Calculated properties

r2SCAN+rVV10 run on ordered GeSe0.5S0.5 in R3m, No. 160 finished: phonon entropy at 50 K = 14.2 J/(mol K), phonon entropy at 100 K = 31.8 J/(mol K), phonon entropy at 200 K = 58.8 J/(mol K), phonon entropy at 298 K = 77.0 J/(mol K), phonon entropy at 600 K = 110.8 J/(mol K), phonon entropy at 1000 K = 136.0 J/(mol K)
r2SCAN+U run on SrNi2O4 in P2_1/m, No. 11 finished: phonon entropy at 50 K = 7.0 J/(mol K), phonon entropy at 100 K = 28.7 J/(mol K), phonon entropy at 200 K = 81.2 J/(mol K), phonon entropy at 298 K = 128.8 J/(mol K), phonon entropy at 600 K = 234.5 J/(mol K), phonon entropy at 1000 K = 319.2 J/(mol K)
r2SCAN meta-GGA run on CuMg14AlO16 in Pmmm, No. 47 finished: phonon entropy at 50 K = 10 J/(mol K), phonon entropy at 100 K = 61 J/(mol K), phonon entropy at 200 K = 259 J/(mol K), phonon entropy at 298 K = 467 J/(mol K), phonon entropy at 600 K = 941 J/(mol K), phonon entropy at 1000 K = 1328 J/(mol K)
r2SCAN meta-GGA run on YAu2(SO4)4 in C2/m, No. 12 finished: phonon entropy at 50 K = 44 J/(mol K), phonon entropy at 100 K = 129 J/(mol K), phonon entropy at 200 K = 288 J/(mol K), phonon entropy at 298 K = 419 J/(mol K), phonon entropy at 600 K = 722 J/(mol K), phonon entropy at 1000 K = 987 J/(mol K)